Simulation summary

Y4AgZn (P4/mmm, #123) by r²SCAN → cell volume V 160.4 Å³, number of atoms in the cell 6
lithium calcium borate (LiCaBO3) (Pbca, #61) by r²SCAN → cell volume V 493.4 Å³, number of formula units Z 8, volume per atom 10.28 Å³
SrRuIrGa2 (I-4m2, #119) by SOGGA → cell volume V (10 atoms) 185.2 Å³
SnTaO3 (C2, #5) by r²SCAN → cell volume V 334.0 Å³, number of formula units Z 4, volume per atom 16.70 Å³
Ba2AuCuAl6 (R-3m, #166) by r²SCAN → cell volume V (hexagonal axes) 702.5 Å³, number of atoms in the cell 30, volume per atom 23.42 Å³
Pb6HgSTe6 (R3m, #160) by PBEsol → cell volume V (hexagonal axes) 1313 Å³, number of atoms in the cell 42
Rh3Cu6InSn2 (C2/m, #12) by HSE06 → cell volume V (24 atoms) 345.4 Å³, volume per atom 14.39 Å³
LiMnPt2Sn2 (P-4m2, #115) by SevenNet-l3i5 (machine-learned potential) → cell volume V (6 atoms) 120.2 Å³, volume per atom 20.03 Å³